Calculated properties

| formula | symmetry | case | functional | remark | result |
|---|---|---|---|---|---|
| C2H5Cu2N5O5S | P2_1/c | - | r²SCAN+rVV10 | - | shear modulus 17.9 GPa; Young's modulus 46.3 GPa; Poisson ratio 0.29; density 2.99 g/cm³; hydrostatic bulk modulus 33.6 GPa; universal anisotropy index 1.6 |
| C10H8ClMnN3O2 | P-1 | - | r²SCAN+rVV10 shifted to the HSE06 gap | - | onset of direct absorption at 1 per μm 3.60 eV; calculated onset above band gap 0.15 eV; onset of direct absorption at 10 per μm 4.69 eV; direct absorption at 589 nm 0.00 per μm; efficiency of an ideal solar cell 0.5 μm thick by direct absorption 0.6 % |
| La6Mg2CoRu | Fm-3m | - | DFT (r2SCAN) | - | electrons per atom (filled shells, Ru 4d) 7.4; band centre from the Fermi level (filled shells, Ru 4d) -2.73 eV |
| Sc3VO6 | R-3 | - | WC | - | largest spin moment on one atom 1.804 μB |
| Sr6YFe(BO3)6 | R-3 | - | r²SCAN+U | - | effective density of valence states at 300 K 7.1e+20 per cm³; distance to the next valence band of its spin 0.00 eV; distance to the valence top of the other spin 0.15 eV |
| Sr8Bi3AsI4 | R-3m | - | r²SCAN+rVV10 | - | mean Bader charge (Sr) 1.43 e; mean Bader charge (Bi) -1.96 e; mean Bader charge (As) -2.06 e; mean Bader charge (I) -0.88 e |
| cubic Fe(110) grown on rhombohedral KPrS2(10-14) | - | - | r²SCAN+rVV10 | - | shortest distance across 2.36 Å; interface dipole 1.91 eV |
| (11-20)-oriented Nd3CuGeS7 surface | P6_3 | outermost layer a half layer of Cu2Ge2S2, subsurface 2 S, from the bulk band edges | DFT (r2SCAN) | 4f levels left out | surface electron affinity 3.78 eV |